Simulation summary

r²SCAN run on Al2Na2SeS3 (space group C2, monoclinic) finished: energy offset between the first and second valence bands = 0.14 eV
r²SCAN+rVV10 run on La2AgScSe5 (space group Cmc21) finished: energy offset between the first and second valence bands = 0.45 eV
r²SCAN+rVV10 run on HgCl2 (space group Pnma) finished: energy offset between the first and second valence bands = 0.00 eV
r²SCAN run on Dy2O6S (space group C2/c, monoclinic) finished: energy offset between the first and second valence bands = 0.00 eV
r²SCAN run on Nb2SbO7F (space group Cmmm, orthorhombic) finished: energy offset between the first and second valence bands = 0.12 eV
r²SCAN+rVV10 run on CsPaP2 (space group R-3m) finished: energy offset between the first and second valence bands = 0.18 eV
r²SCAN+rVV10 run on Sn3RbCl7 (space group C2/m, monoclinic) finished: energy offset between the first and second valence bands = 0.04 eV
r²SCAN+rVV10 run on NH4CH2O2N (space group Ibam) finished: energy offset between the first and second valence bands = 0.00 eV
r²SCAN run on Pa2TeO8 (space group C2/m, monoclinic) finished: energy offset between the first and second valence bands = 0.47 eV
r²SCAN+rVV10 run on C15H13Cl2NOS (space group P-1) finished: energy offset between the first and second valence bands = 0.00 eV
r²SCAN+rVV10 run on KYbBr3 (space group Cm) finished: energy offset between the first and second valence bands = 0.00 eV
r²SCAN run on BaRh4S8 (space group C2/m) finished: energy offset between the first and second valence bands = 0.02 eV
r²SCAN run on La2HAsO (space group I-4m2, tetragonal) finished: energy offset between the first and second valence bands = 0.00 eV
r²SCAN+rVV10 run on C14H14BrFO (space group P1, triclinic) finished: energy offset between the first and second valence bands = 0.07 eV
r²SCAN run on OsK3H7 (space group Fmm2, orthorhombic) finished: energy offset between the first and second valence bands = 0.00 eV
r²SCAN run on Tl2ZrP2O8 (space group P-3, trigonal) finished: energy offset between the first and second valence bands = 0.00 eV
r²SCAN run on AlIn3N4 (space group Cm, monoclinic) finished: energy offset between the first and second valence bands = 0.05 eV
r²SCAN run on Ruddlesden-Popper TiSr2O4 (space group I4/mmm, tetragonal) finished: energy offset between the first and second valence bands = 0.13 eV
r²SCAN+rVV10 run on In2Te3 (space group I41md, tetragonal) finished: energy offset between the first and second valence bands = 0.00 eV
r²SCAN+rVV10 run on NaLaIn2Br6 (space group R3) finished: energy offset between the first and second valence bands = 0.02 eV
r²SCAN run on Hg2PbFr3F9 (space group P-3m1, trigonal) finished: energy offset between the first and second valence bands = 1.45 eV
r²SCAN run on Y2SrSi3O10 (space group P21/m, monoclinic) finished: energy offset between the first and second valence bands = 0.00 eV
r²SCAN+rVV10 run on TlNa3Cl6 (space group C2, monoclinic) finished: energy offset between the first and second valence bands = 0.02 eV
r²SCAN run on Cd2SiAs4 (space group Pnma, orthorhombic) finished: energy offset between the first and second valence bands = 0.35 eV
r²SCAN+rVV10 run on Ca3TeS2 (space group P-3m1, trigonal) finished: energy offset between the first and second valence bands = 0.00 eV
r²SCAN+rVV10 run on HfPm2Rb2Se6 (space group C2/m, monoclinic) finished: energy offset between the first and second valence bands = 0.00 eV
r²SCAN run on NpTh2Na3N6 (space group C2/m, monoclinic) finished: energy offset between the first and second valence bands = 0.56 eV
r²SCAN+rVV10 run on YDy2Rb3S6 (space group C2/m, monoclinic) finished: energy offset between the first and second valence bands = 0.00 eV
r²SCAN+rVV10 run on CsAu3Se2 (space group P-3m1) finished: energy offset between the first and second valence bands = 0.00 eV
r²SCAN+rVV10 run on C2H6S2 (space group P21/c, monoclinic) finished: energy offset between the first and second valence bands = 0.00 eV
r²SCAN run on La2P3N7 (space group C2/c, monoclinic) finished: energy offset between the first and second valence bands = 0.01 eV
r²SCAN+rVV10 run on Cu2BaGeSe4 (space group P3121, trigonal) finished: energy offset between the first and second valence bands = 0.00 eV